Calculated properties

Ac1 Ca2 Se4 Tl1 (P2/m, No. 10) was studied in r2SCAN+rVV10 shifted to the HSE06 gap, where its computed onset above band gap equals 1.70 eV, its onset of direct absorption at 10 per μm equals 3.44 eV, its direct absorption at 589 nm equals 0.24 per μm and its efficiency of an ideal solar cell 0.5 μm thick by direct absorption equals 4.0 %.

Within r2SCAN+rVV10 shifted to the HSE06 gap, Rb2U2SnTe6 (C2/m) is found to have a computed onset above band gap of 0.00 eV, an onset of direct absorption at 10 per μm of 1.42 eV and an efficiency of an ideal solar cell 0.5 μm thick by direct absorption of 32.5 %.

Br8 Cu2 Sn1 Tl1 (P-1, No. 2) was studied in r2SCAN+rVV10 shifted to the HSE06 gap, where its computed onset above band gap equals 0.01 eV, its onset of direct absorption at 10 per μm equals 1.01 eV, its direct absorption at 589 nm equals 3.7 per μm and its efficiency of an ideal solar cell 0.5 μm thick by direct absorption equals 29.3 %.

lead(II) sulfide (P6_3mc, No. 186) was studied in r2SCAN+rVV10 shifted to the HSE06 gap, where its computed onset above band gap equals 0.39 eV, its onset of direct absorption at 10 per μm equals 2.32 eV, its direct absorption at 589 nm equals 5.0 per μm and its efficiency of an ideal solar cell 0.5 μm thick by direct absorption equals 15.6 %.

Within r2SCAN+rVV10 shifted to the HSE06 gap, Ba2 Be1 S5 U1 (Cmc2_1, No. 36) is found to have a computed onset above band gap of 0.00 eV and an onset of direct absorption at 10 per μm of 2.35 eV.

Cu2 Li2 Np1 Se4 (C2/m, No. 12) was studied in r2SCAN shifted to the HSE06 gap, where its computed onset above band gap equals 0.21 eV, its onset of direct absorption at 10 per μm equals 1.99 eV, its direct absorption at 589 nm equals 13 per μm and its efficiency of an ideal solar cell 0.5 μm thick by direct absorption equals 23.8 %.

Ag5 Ba2 S6 Tb1 (C2/m, No. 12) was studied in r2SCAN shifted to the HSE06 gap (remark: 4f levels left out), where its computed onset above band gap equals 0.26 eV, its onset of direct absorption at 10 per μm equals 3.24 eV, its direct absorption at 589 nm equals 0.00 per μm and its efficiency of an ideal solar cell 0.5 μm thick by direct absorption equals 10.6 %.

Within r2SCAN shifted to the HSE06 gap, O16 Pb7 Sr2 (R-3, No. 148) is found to have a computed onset above band gap of 0.52 eV, an onset of direct absorption at 10 per μm of 2.47 eV, a direct absorption at 589 nm of 7.1 per μm and an efficiency of an ideal solar cell 0.5 μm thick by direct absorption of 16.0 %.

F6 Sn1 Sr1 V1 (P-31c, No. 163) was studied in r2SCAN+U shifted to the HSE06 gap, where its computed onset above band gap equals 0.21 eV, its onset of direct absorption at 10 per μm equals 5.22 eV, its direct absorption at 589 nm equals 0.00 per μm and its efficiency of an ideal solar cell 0.5 μm thick by direct absorption equals 10.3 %.

Within r2SCAN+rVV10 shifted to the HSE06 gap, Rb2 S7 Sb4 (P2_1/c, No. 14) is found to have a computed onset above band gap of 0.30 eV, an onset of direct absorption at 10 per μm of 2.46 eV, a direct absorption at 589 nm of 0.11 per μm and an efficiency of an ideal solar cell 0.5 μm thick by direct absorption of 16.4 %.

Within r2SCAN+U+rVV10 shifted to the HSE06 gap, Br2 Cl6 K3 W1 (C2/m, No. 12) is found to have a computed onset above band gap of 0.15 eV, an onset of direct absorption at 10 per μm of 2.92 eV, a direct absorption at 589 nm of 2.5 per μm and an efficiency of an ideal solar cell 0.5 μm thick by direct absorption of 26.4 %.

In1 Sb1 Sr2 Te5 (Cmc2_1, No. 36) was studied in r2SCAN+rVV10 shifted to the HSE06 gap, where its computed onset above band gap equals 0.54 eV, its onset of direct absorption at 10 per μm equals 1.99 eV, its direct absorption at 589 nm equals 20 per μm and its efficiency of an ideal solar cell 0.5 μm thick by direct absorption equals 19.5 %.

Sr3SnS4 (I4/mmm) was studied in r2SCAN+rVV10 shifted to the HSE06 gap, where its computed onset above band gap equals 0.04 eV, its onset of direct absorption at 10 per μm equals 1.69 eV, its direct absorption at 589 nm equals 13 per μm and its efficiency of an ideal solar cell 0.5 μm thick by direct absorption equals 31.3 %.

Within r2SCAN shifted to the HSE06 gap, Cr1 Li4 S8 Ti3 (Cm, No. 8) is found to have a computed onset above band gap of 0.37 eV, an onset of direct absorption at 10 per μm of 1.81 eV, a direct absorption at 589 nm of 17 per μm and an efficiency of an ideal solar cell 0.5 μm thick by direct absorption of 22.1 %.

Within r2SCAN shifted to the HSE06 gap, B2 Na1 O6 Rb3 (P-3m1, No. 164) is found to have a computed onset above band gap of 0.13 eV, an onset of direct absorption at 10 per μm of 2.05 eV and an efficiency of an ideal solar cell 0.5 μm thick by direct absorption of 19.0 %.

Mo2 O13 V4 (P1, No. 1) was studied in r2SCAN+U shifted to the HSE06 gap, where its computed onset above band gap equals 0.07 eV, its onset of direct absorption at 10 per μm equals 1.79 eV, its direct absorption at 589 nm equals 17 per μm and its efficiency of an ideal solar cell 0.5 μm thick by direct absorption equals 31.3 %.

Within r2SCAN+rVV10 shifted to the HSE06 gap, Dy1 K2 Pm1 Se4 (P2/m, No. 10) (remark: 4f levels left out) is found to have a computed onset above band gap of 0.67 eV, an onset of direct absorption at 10 per μm of 3.46 eV, a direct absorption at 589 nm of 0.00 per μm and an efficiency of an ideal solar cell 0.5 μm thick by direct absorption of 2.3 %.

Within r2SCAN+U shifted to the HSE06 gap, Sr3Co2IrO9 (C2) is found to have a computed onset above band gap of 0.47 eV, an onset of direct absorption at 10 per μm of 2.39 eV, a direct absorption at 589 nm of 1.1 per μm and an efficiency of an ideal solar cell 0.5 μm thick by direct absorption of 19.9 %.

C4H14Br4N2Pd (P2_1/c, No. 14) was studied in r2SCAN+rVV10 shifted to the HSE06 gap, where its computed onset above band gap equals 0.04 eV, its onset of direct absorption at 10 per μm equals 2.34 eV, its direct absorption at 589 nm equals 0.00 per μm and its efficiency of an ideal solar cell 0.5 μm thick by direct absorption equals 15.2 %.

Within r2SCAN shifted to the HSE06 gap, Cd1 K1 Na1 O2 (C2/c, No. 15) is found to have a computed onset above band gap of 0.06 eV, an onset of direct absorption at 10 per μm of 3.34 eV, a direct absorption at 589 nm of 0.00 per μm and an efficiency of an ideal solar cell 0.5 μm thick by direct absorption of 10.4 %.

Within r2SCAN shifted to the HSE06 gap, Ni1 O1 S1 Sn1 (P-1, No. 2) is found to have a computed onset above band gap of 0.40 eV, an onset of direct absorption at 10 per μm of 2.09 eV, a direct absorption at 589 nm of 11 per μm and an efficiency of an ideal solar cell 0.5 μm thick by direct absorption of 17.9 %.

Within r2SCAN shifted to the HSE06 gap, silver orthovanadate (Pmn2_1, No. 31) is found to have a computed onset above band gap of 0.62 eV, an onset of direct absorption at 10 per μm of 3.75 eV, a direct absorption at 589 nm of 0.00 per μm and an efficiency of an ideal solar cell 0.5 μm thick by direct absorption of 6.7 %.

Within r2SCAN+rVV10 shifted to the HSE06 gap, As1 Cl6 Fr1 (C2/c, No. 15) is found to have a computed onset above band gap of 0.24 eV, an onset of direct absorption at 10 per μm of 3.02 eV, a direct absorption at 589 nm of 0.00 per μm and an efficiency of an ideal solar cell 0.5 μm thick by direct absorption of 7.3 %.

Cl6 Li1 Na1 Sb1 (P-31c, No. 163) was studied in r2SCAN+rVV10 shifted to the HSE06 gap, where its computed onset above band gap equals 1.88 eV, its onset of direct absorption at 10 per μm equals 4.82 eV, its direct absorption at 589 nm equals 0.00 per μm and its efficiency of an ideal solar cell 0.5 μm thick by direct absorption equals 1.8 %.